Simulation summary

At the GGA-PBEsol level, La5Bi4Se [Immm] shows a net moment of 0.0 μB per atom.
According to r²SCAN, Ca3GaN3 [Cmce] has a mean Bader basin volume (Ca) of 12.7 Å³, a mean Bader basin volume (Ga) of 9.6 Å³ and a mean Bader basin volume (N) of 18.1 Å³.
According to r2SCAN with HSE06 band edges, a barium vacancy in Ba3Sc4O9 [R-3m] (on the 6c site with fractional coordinates (0, 0, 0.42)) has a transition level above valence band (+2/+1) of 0.23 eV, a transition level below conduction band (+2/+1) of 4.73 eV, a transition level above valence band (+1/0) of 0.36 eV, a transition level below conduction band (+1/0) of 4.59 eV, a transition level above valence band (0/-1) of 0.52 eV and a transition level below conduction band (0/-1) of 4.43 eV.
When BaWO4 (I41/a) is measured, the static permittivity is 8.2 (ceramic, microwave). At the r²SCAN level, scheelite-type BaWO4 shows a mean static permittivity of 8.6, a mean polar phonon of 39 meV and a mean phonon of 42 meV.
At the r2SCAN with HSE06 band edges level, nitrogen substituting for oxygen in AlTaO4 [C2/m] (4i Wyckoff site with reduced coordinates (0.36, 0, 0.3)) (remark: further charges may be stable) shows a zero phonon line (electron capture at charge 0) of 3.33 eV, a relaxation energy (electron capture at charge 0) of 1.21 eV, a mean phonon energy (electron capture at charge 0) of 64 meV, a lower bound on the Huang Rhys factor (electron capture at charge 0) of 18.8 and an emission peak if radiative (electron capture at charge 0) of 2.12 eV.
According to r²SCAN, V3W2Cr [Cmmm] has an elastic constant (C11) of 297 GPa, an elastic constant (C12) of 165 GPa, an elastic constant (C13) of 146 GPa, an elastic constant (C22) of 282 GPa, an elastic constant (C23) of 116 GPa and an elastic constant (C33) of 371 GPa.
At the r2SCAN+rVV10 level, MnTaS4 [P2/m] shows a field gradient Vzz (Mn) of 2.40 ×10²¹ V/m², a field gradient's asymmetry (Mn) of 0.11, a quadrupole coupling size (Mn) of 19.1 MHz, a highest NQR line (Mn) of 5.72 MHz, a field gradient Vzz (Ta) of 14.6 ×10²¹ V/m² and a field gradient's asymmetry (Ta) of 0.88.
According to HSE, MgTaRh2 [P4/mmm] (remark: doubtful: it relaxed to a cell whose proportions differ from the given one's by over 8%) has a volume of 16 Å³ per atom.